Computed values

r2SCAN predicts that YPtZn2 (Pmma) has a volumetric mass density of 9.71 g/cm^3, an E_compound − E_competing phases of 111 meV atom⁻¹, a cohesive energy per atom of 3.89 eV/atom and a total DOS at the Fermi energy of 0.46 per eV per atom.

r2SCAN+rVV10 predicts that orthorhombic PbVO₃Br (No. 29) has a volumetric mass density of 6.52 g/cm^3, an E_compound − E_competing phases of 24 meV atom⁻¹ and a cohesive energy per atom of 5.01 eV/atom.

r2SCAN+rVV10 predicts that tetragonal Li₂RhH₃ (No. 139) has a volumetric mass density of 4.33 g/cm^3, a cohesive energy per atom of 3.06 eV/atom and a total DOS at the Fermi energy of 0.122 per eV per atom.

r2SCAN gives LaAgBi2 (P4/nmm) a volumetric mass density of 9.63 g/cm^3, an E_compound − E_competing phases of -28 meV atom⁻¹, a cohesive energy per atom of 3.53 eV/atom and a total DOS at the Fermi energy of 0.28 per eV per atom.